K2Ru(OH)6 in P-1 by r²SCAN -> volume of the unit cell 149.7 Å³, number of atoms in the cell 15
SrCuGa2Si in Imm2 by r²SCAN -> volume of the unit cell 188.7 Å³, number of atoms in the cell 10
Pt3Sn4 in C2/m by r²SCAN -> unit cell volume 292.5 Å³, number of formula units Z 2
TaW2Se4Te2 in P3m1 by r²SCAN+rVV10 -> unit-cell volume 208.9 Å³, number of atoms in the cell 9
SiTe in Cmc21 by r²SCAN+D3(BJ) -> unit cell volume (Z = 4) 229.2 Å³
SnSSe in Cm by PET-MAD-S 1.6+D3(BJ) (machine-learned potential) -> unit-cell volume 587.3 Å³, number of formula units Z 8, volume per atom 24.47 Å³
CdHg3STe3 in Pmm2 by LDA -> conventional cell volume 250.5 Å³, number of atoms in the cell 8
CoCu in P4/nmm by PET-OMat-S (machine-learned potential) -> unit cell volume (4 atoms) 45.37 Å³
MnCoGe2 in P21 by r²SCAN -> unit cell volume 104.1 Å³, number of atoms in the cell 8
HgZn2Se3 in Imm2 by r²SCAN -> cell volume V 297.0 Å³, number of atoms in the cell 12
CaTaMoO6 in P21 by r²SCAN+U -> unit cell volume 231.3 Å³, number of atoms in the cell 18, volume per atom 12.85 Å³
Mo2Tc5Ge2 in I4/mmm by r²SCAN -> cell volume V 259.2 Å³, number of formula units Z 2
RaSr3F8 in Pm-3m by r²SCAN -> unit cell volume (12 atoms) 210.2 Å³
Ba4Pd2Au in R-3m by GGA-PBEsol -> cell volume V (hexagonal axes, Z = 3) 668.3 Å³, volume per atom 31.82 Å³
PdAlGe in F-43m by r²SCAN -> unit cell volume 206.6 Å³, number of atoms in the cell 12
SrGe4 in I4/mmm by WC -> unit cell volume 228.0 Å³, number of formula units Z 2
BaAgAlGe2 in I-4m2 by PET-OMAD-S (machine-learned potential) -> unit cell volume (10 atoms) 219.4 Å³
YAlO3 in P63cm by GGA-PBEsol -> conventional cell volume 347.4 Å³, number of atoms in the cell 30
Ag2BrCl3 in Pm by r²SCAN+D3(BJ) -> cell volume V (6 atoms) 147.8 Å³
CdZn3O4 in P-43m by GGA-PBEsol -> cell volume 101.9 Å³, number of formula units Z 1
KInO2 in P63/mmc by r²SCAN+D3(BJ)-ATM -> unit cell volume 114.7 Å³, number of formula units Z 2
ScPtSi in P-6m2 by r²SCAN -> cell volume V (Z = 2) 99.90 Å³, volume per atom 16.65 Å³
Pt6Ag3AuCu4 in P1 by r²SCAN -> cell volume V 207.4 Å³, number of atoms in the cell 14, volume per atom 14.81 Å³
A-type Y2O3 in P-3m1 by GGA-PBEsol -> unit cell volume (Z = 1) 66.26 Å³
Pb2ScTaS6 in C2/m by GGA-PBE -> unit cell volume 463.1 Å³, number of atoms in the cell 20, volume per atom 23.16 Å³
CsLiCdF6 in P312 by GGA-PBEsol -> unit cell volume 162.0 Å³, number of atoms in the cell 9
perovskite NdMnO3 by r²SCAN+U -> cell volume 241.6 Å³, number of formula units Z 4
BiAl(BO3)2 in C2 by PBE0 -> volume of the conventional unit cell (Z = 2) 287.2 Å³
CrMn2Cu in Fm-3m by GGA-PBEsol (remark: doubtful) -> cell volume (Z = 4) 182.3 Å³
TlSe-type InGaSe2 in I4/mcm by r²SCAN+rVV10 -> unit cell volume 404.5 Å³, number of atoms in the cell 16, volume per atom 25.28 Å³
BaCuIn5 in P4/mmm by AM05 -> conventional cell volume 178.9 Å³, number of formula units Z 1, volume per atom 25.56 Å³
Ga7As3Sb4 in Cm by r²SCAN -> unit cell volume 731.2 Å³, number of formula units Z 2